Computed values

crystal, symmetry, functional, result
Na2CdPb, F-43m, revPBE, conventional cell volume 440.0 Å³; number of atoms in the cell 16; volume per atom 27.50 Å³
Sc2SeS, R-3m, AM05, conventional cell volume (hexagonal axes) 221.2 Å³; number of formula units Z 3; volume per atom 18.43 Å³
FeZr2Hf4As2, Amm2, PET-OMat-S (machine-learned potential), conventional cell volume (18 atoms) 342.2 Å³
Ti3P, Pm-3n, r2SCAN, conventional cell volume 118.0 Å³; number of formula units Z 2
Cu3Na2KP2, R-3m, r2SCAN, conventional cell volume (hexagonal axes) 466.6 Å³; number of formula units Z 3; volume per atom 19.44 Å³
ZrOs, Pm-3m, vdW-DF-cx, conventional cell volume (2 atoms) 34.51 Å³
zinc-blende GaAs, F-43m, TPSS, conventional cell volume 186.5 Å³; number of atoms in the cell 8
SiGeN2O, P21, SevenNet-0+D3(BJ) (machine-learned potential), conventional cell volume (10 atoms) 128.5 Å³
Pd4Ge, P2/m, HISS, conventional cell volume (5 atoms) 78.54 Å³
NbSi4C5, R3m, GFN1-xTB (tight binding), "conventional cell volume (hexagonal axes, Z = 3) 353.2 Å³"
W3NbS8, P-6m2, PBE+D3(BJ), conventional cell volume (12 atoms) 212.0 Å³
RbBSe3, P21/c, r2SCAN+rVV10, conventional cell volume 528.6 Å³; number of formula units Z 4
AlGa3O6, R3, GFN1-xTB (tight binding), conventional cell volume (hexagonal axes) 309.9 Å³; number of formula units Z 3; volume per atom 10.33 Å³
Pb2CGe, P3m1, LDA, conventional cell volume 273.5 Å³; number of atoms in the cell 12
HgCdBr2I2, P-4m2, PET-OMAD-S+D3(BJ) (machine-learned potential), conventional cell volume 200.8 Å³; number of formula units Z 1
Pt2VZrSe8, P2/m, r2SCAN+rVV10, conventional cell volume (12 atoms) 268.9 Å³